Computed values

Bi2F2Rb2S3 (space group C2/m)
functional: hybrid DFT (HSE06)
computed electronic band gap: 2.13 eV

sodium orthoplumbate (space group P-1)
functional: hybrid DFT (HSE06)
computed electronic band gap: 2.82 eV

HfS3SeZr (space group Pm)
functional: HSE06+D3
computed electronic band gap: 1.54 eV

AlGaSTe (space group P63mc)
functional: G0W0 with spin-orbit coupling
computed electronic band gap: 1.41 eV